Calculated properties

OsC₆N₄H₈Cl₄ (P1̄, no. 2)
functional: r2SCAN+rVV10
mean Bader charge on osmium atoms: 1.64 e
mean Bader charge on carbon atoms: 0.31 e
mean Bader charge on nitrogen atoms: -0.82 e
mean Bader charge on hydrogen atoms: 0.23 e
mean Bader charge on chlorine atoms: -0.52 e